Simulation summary

[PET-OMAD-S (machine-learned potential)] TaVAl6 (space group Cmmm): ΔH_f = -0.29 eV atom⁻¹
[DFT-HSE06] Ac2Zr2O7 (space group P21): ΔH_f = -3.60 eV atom⁻¹
[r2SCAN+rVV10] Rb4K2BiAs (space group P-6m2): ΔH_f = -0.46 eV atom⁻¹
[DFT-r2SCAN] LaMg2ScO5 (space group P21/c): ΔH_f = -3.34 eV atom⁻¹
[DFT-PBEsol] SnGe4 (space group Imma): ΔH_f = 0.04 eV atom⁻¹
[rVV10] chalcopyrite lithium indium telluride (space group I-42d): ΔH_f = -0.60 eV atom⁻¹
[rMS-RPBEl] ZrPtCuSn (space group F-43m) (remark: doubtful: it includes the strain energy of another functional's geometry): ΔH_f = -0.61 eV atom⁻¹
[r2SCAN+rVV10] TaV2Se6 (space group C2/m): ΔH_f = -0.89 eV atom⁻¹